1. monoclinic Cu₂SiS₃ in Cc, #9, substitutional phosphorus impurity at the silicon site, optimal growth conditions for forming the defect: r²SCAN with HSE06 band edges defect formation energy E^f for a mid-gap Fermi level 2.19 eV
2. amorphous Al74Lu26 oxide: r²SCAN (remark: a learned potential made the glass) static relative permittivity 10.647
3. TmPtSb in F-43m, #216, substitutional tin impurity at the antimony site: r²SCAN with HSE06 band edges (remark: Its formation energy is below zero at every Fermi level, so either the crystal takes up this defect in bulk, or a competing phase that would limit it isn't listed; 4f levels left out) (0/-1) charge transition level above the VBM 0.01 eV, (0/-1) charge transition level below the CBM 0.60 eV
4. SrHgIn2Ge in I4mm, -1.6% biaxial strain in the (110) plane: HSE volume per atom 27 A^3/atom
5. Hf₄C₂N in C2/m, #12: r²SCAN R at λ = 450 nm 39 %, R at λ = 550 nm 38 %, R at λ = 633 nm 42 %, R at λ = 650 nm 43 %
6. a-Si₀.₂₇Se₀.₇₃: r²SCAN+rVV10 (remark: a learned potential made the glass; this method failed its lab check; its conductivities tend to be low) kAF (T = 100 K) 0.109 W/m·K, kAF (T = 150 K) 0.120 W/m·K, kAF (T = 200 K) 0.127 W/m·K, kAF (T = 250 K) 0.132 W/m·K, kAF (T = 400 K) 0.139 W/m·K, kAF (T = 500 K) 0.140 W/m·K
7. Y₂Sc₃S₇ in C2/m, #12: r²SCAN electronic density of states at the Fermi level N(EF) 0.12 per eV per atom
8. Ba2Nd2Co4O11 in P2/m: r²SCAN+U B0 145 GPa